With DFT-r2SCAN, we obtain for Mg₃Sr₂ (No. 64) an unscreened Drude plasma energy of 3.59 eV, a minimum principal-axis bare plasma energy ħω_p,min of 2.84 eV, an energy of the lowest plasmon mode of 8.95 eV, a −Re(ε)/Im(ε) at a wavelength of 633 nm of 1.8, a solar-weighted absorptance of an optically thick sample of 25 % and a daylight transmittance of a 10 nm film of 52 %.

With DFT-HSE06, we obtain for P on O's site in amorphous Al2O3 (mean over sites) (remark: this method missed its lab check; a learned potential made the glass) a vertical charge transition level above the VBM, charge 0 to +1 of 0.65 eV, an EC − Et, vertical transition 0 → +1 of 4.82 eV, a vertical charge transition level above the VBM, charge 0 to -1 of 4.54 eV, an EC − Et, vertical transition 0 → -1 of 0.92 eV, a vertical charge transition level above the VBM, charge -1 to 0 of 1.73 eV and an EC − Et, vertical transition -1 → 0 of 3.73 eV.

Calculations on IrCo₅ (No. 12) with DFT-r2SCAN (remark: metallic, and in good metals electrons carry most of the heat) yield a Pugh's ductility index (B/G) of 2.36, a P-wave velocity VP of 5.45 km s⁻¹, a sound velocity vT (shear mode) of 2.83 km s⁻¹, a mean sound speed of 3.17 km s⁻¹, a Debye temperature of 416 K and a glass limit of κ_lat of 1.2 W/(m·K).

With DFT-r2SCAN, we obtain for AlGaMo (No. 2) a Ga quadrupolar coupling constant CQ (absolute value) of 24.7 MHz, a frequency of the uppermost Ga NQR line of 13.9 MHz, an electric field gradient Vzz at Al of -2.78 ×10²¹ V/m², a quadrupole asymmetry parameter for aluminum of 0.44, an Al quadrupolar coupling constant CQ (absolute value) of 9.86 MHz and a frequency of the uppermost Al NQR line of 2.85 MHz.

Calculations on MoTa₂Ti (No. 216) with r2SCAN, for the best-conducting or the mean polarisation (remark: above a zero of ε1 at 2.01 eV that is too damped to count) yield a lowest plasmon energy for the most conductive or the average polarisation of 14.52 eV.

Calculations on ZrMnAgS₄ (No. 74) with r2SCAN + SOC yield a magnetic anisotropy energy density of 0.36 MJ/m³ and a magnetocrystalline anisotropy energy of 0.33 meV per magnetic atom.

Calculations on a sheet of Mg2Ga2S2Se3 (P-3m1) (2 layers) with HSE06+D3 yield a cleaving energy of 0.21 J m⁻².

Calculations on RhTi₂Hf (No. 71) with DFT-r2SCAN yield a Ti quadrupolar coupling constant CQ (absolute value) of 14.5 MHz, a frequency of the uppermost Ti NQR line of 2.89 MHz, an electric field gradient Vzz at Rh of 6.69 ×10²¹ V/m² and a quadrupole asymmetry parameter for rhodium of 0.71.

With DFT-r2SCAN, we obtain for CaGaO₄B (No. 37) (T = 600 K) a percentage ratio of third-order to harmonic forces under classical thermal sampling of 20, a percentage share of four-phonon interactions in the scattering of heat-conducting phonons of 25 and a coherence contribution to lattice thermal conductivity in percent of 34.

Calculations on MgLa₂O₂Se₂ (No. 115) (T = 300 K) with DFT-r2SCAN yield an a-axis κph within one 100 nm crystallite of 6.8 W/(m·K), a b-axis lattice thermal conductivity of a single 100 nm grain of 6.8 W/(m·K) and a lattice contribution to the thermal conductivity along c within one grain of size 100 nm of 1.4 W/(m·K).

With DFT-HSE06, we obtain for EuB2O4 (Pbcn) a high-frequency dielectric constant of 2.86, an optical refractive index of 1.69, an optical anisotropy Δn of 0.128, a sub-bandgap reflectance of 0.066 and a high-frequency polarizability α∞ of 7.80 Å³ per formula unit.

With r2SCAN+D3(BJ)-ATM, we obtain for Nb₂SrBa₃O₉ (No. 164) a mean high-frequency relative permittivity of 4.253, a directionally averaged long-wavelength refractive index of 2.062 and a signed birefringence (nε − nω) of -0.077.

Calculations on Cs₄O₂F₃ (No. 15) with r2SCAN+rVV10 yield a local magnetic moment on O of 0.31 μB.

With DFT-r2SCAN, we obtain for the point defect Moᵢ⁰ in MoBaO₃ (No. 194) (periodic cell with 40 atoms) a largest atomic shift in the host crystal of 0.985 Å.

Calculations on LaGaSe2 (Pm) with MACE-MPA-0 (machine-learned potential) (remark: without LO-TO splitting) yield a highest phonon wavenumber at q = 0 (without LO–TO splitting) of 199 cm-1.

With DFT-r2SCAN, we obtain for In₂Ti₂N (No. 166) a theoretical band gap of 0.00 eV.

Calculations on ordered ScIn₀.₈Al₀.₂ (No. 123) with DFT-r2SCAN yield a magnetic moment of 0.00 Bohr magnetons per atom.

Calculations on electrons in YBaS₂F (No. 123) with HSE06 + SOC yield a maximum PF/τ at 600 K with a Seebeck coefficient of at least 100 μV/K in magnitude of 10 ×10¹⁰ W/(m K² s) and a maximum PF/τ at 900 K with a Seebeck coefficient of at least 100 μV/K in magnitude of 21 ×10¹⁰ W/(m K² s).

With r2SCAN+rVV10 with HSE06 band edges, we obtain for CaS(100) on a Rb₂HgO₂(001) substrate a valence band lineup (CaS measured from Rb₂HgO₂) of 1.81 eV and a conduction band lineup (CaS measured from Rb₂HgO₂) of 1.81 eV.

With DFT-r2SCAN, we obtain for Al₂Rh₃La₅ (No. 199) (remark: metallic, and in good metals electrons carry most of the heat) a Pugh's ductility index (B/G) of 3.67, a P-wave velocity VP of 3.64 km s⁻¹, a sound velocity vT (shear mode) of 1.63 km s⁻¹, a mean sound speed of 1.84 km s⁻¹, a Debye temperature of 186 K and a glass limit of κ_lat of 0.45 W/(m·K).

With MACE-MPA-0+D3(BJ) (machine-learned potential), we obtain for Sn₃Zr₂S₇Se₃ (No. 156) a min. optical phonon freq. at Γ (imag. as negative) of 13.39 cm-1.

With DFT-r2SCAN, we obtain for Ti₆O₁₃H₂ (No. 12) a frequency of the strongest IR mode of 430 cm-1, an integrated IR intensity (strongest peak) of 9250 km/mol, a total integrated IR intensity of 38453 km/mol and a highest longitudinal-optic (LO) polar mode frequency of 3595 cm-1.

With r2SCAN+rVV10, we obtain for the 121Sb Mössbauer spectrum of layered double perovskite CdCs₄Sb₂Cl₁₂ an isomer shift at Sb nuclei (InSb standard) of -9.42 mm/s, a quadrupole coupling eQV_zz at the Sb site of 3.31 mm/s, an electric field gradient Vzz at Sb of -7.56 ×10²¹ V/m² and a quadrupole asymmetry parameter for antimony of 0.00.

Calculations on Ca3Ga2Cl8 (C2/m) with DFT-HSE06 yield a theoretical band gap of 4.97 eV.